Simulation summary

Crystal	Space group	Case	Method	Result
Be4CdZn3Te8	P3m1	-	LDA	calculated band gap 1.2 eV
Ba2SbZn	Amm2, #38	-	r2SCAN+rVV10	DOS(EF) 0.46 per eV per atom
ZrTe5	Cmcm	+2.25% shear strain between [001] and [010]	SCAN+rVV10	E(ε) − E(0) 0.055 meV/atom; τ_shear 0.014 GPa
MoNiP2	P63/mmc, #194	(10-10)-oriented surface, top layer P, then MoNi	r2SCAN	WF 5.0 eV